Simulation summary

Au1 Mg1 Pd1 Y1 [F-43m, cubic]
functional: SevenNet-l3i5 (machine-learned potential)
conventional cell volume: 323.4 Å³
number of atoms in the cell: 16

Ge1 Hf1 Ni1 [Pnma, orthorhombic]
functional: r2SCANh
volume of the conventional unit cell: 180.8 Å³
number of atoms in the cell: 12

Cu2 Ge1 S2 Te2 Zn1 [C2, monoclinic]
functional: r2SCAN+rVV10
cell volume: 355.4 Å³
number of formula units Z: 2
volume per atom: 22.21 Å³

ThSi2-type yttrium disilicide
functional: DFT (LDA)
unit cell volume (12 atoms): 217.8 Å³

LaPdGaN [P4/nmm]
functional: PET-OMAD-S (machine-learned potential)
unit-cell volume: 138.5 Å³
number of atoms in the cell: 8

IrPdSi2 [Pmc21]
functional: HISS
volume of the unit cell: 113.7 Å³
number of atoms in the cell: 8

C15 HfFe2 [Fd-3m, cubic]
functional: DFT-r2SCAN
conventional cell volume (Z = 8): 347.5 Å³

2H-CuYO2 [P63/mmc, hexagonal]
functional: PET-OMAD-S (machine-learned potential)
volume of the conventional unit cell (8 atoms): 120.4 Å³

ZnSb2 [Pna21]
functional: DFT-r2SCAN
volume of the conventional unit cell: 374.0 Å³
number of formula units Z: 4

WC-type HfS [P-6m2]
functional: r2SCAN+rVV10
unit cell volume (Z = 1): 33.94 Å³

B1 N1 Ni1 Y1 [P4/nmm, tetragonal]
functional: DFT-PBE
cell volume V: 92.00 Å³
number of formula units Z: 2

O8 Re3 W1 [P2, monoclinic]
functional: DFT-r2SCAN
cell volume V (12 atoms): 126.1 Å³

AuGaTe2 [P-3m1]
functional: DFT-r2SCAN
unit cell volume: 99.59 Å³
number of atoms in the cell: 4

As3 Co2 Cu2 Lu2 P1 [C2, monoclinic]
functional: SevenNet-l3i5 (machine-learned potential)
volume of the unit cell: 313.8 Å³
number of formula units Z: 2

La2 Ni2 P1 Sb1 [Pmmn, orthorhombic]
functional: DFT-PBE
cell volume V: 259.7 Å³
number of atoms in the cell: 12

C2 N1 Ta4 [P63/mmc, hexagonal]
functional: r2SCAN+rVV10
unit-cell volume (Z = 2): 169.1 Å³

La1 O1 Se2 Te1 [P4/nmm, tetragonal]
functional: DFT-r2SCAN
volume of the conventional unit cell (10 atoms): 239.8 Å³

Al1 Ca1 [Cmcm, orthorhombic]
functional: DFT-r2SCAN
remark: doubtful: it relaxed to a cell whose proportions differ from the given one's by over 8%
conventional cell volume (Z = 4): 223.4 Å³
volume per atom: 27.93 Å³

Al2 Cs2 O7 Sb2 [P-3m1, trigonal]
functional: DFT-r2SCAN
unit cell volume: 254.4 Å³
number of atoms in the cell: 13
volume per atom: 19.57 Å³

NaZn2GaO4 [I-42m]
functional: DFT-r2SCAN
volume of the conventional unit cell (16 atoms): 195.6 Å³

Ge2 Pb3 Sn1 [P3m1, trigonal]
functional: DFT-r2SCAN
cell volume (12 atoms): 408.7 Å³

Zr3In [P63/mmc]
functional: mBEEF
conventional cell volume: 177.1 Å³
number of atoms in the cell: 8

tetragonal Bi2Pd
functional: DFT-PBE
conventional cell volume (6 atoms): 152.9 Å³

Cd1 Cu2 Ge1 Te4 [I-42m, tetragonal]
functional: HSEsol
volume of the unit cell (Z = 2): 445.1 Å³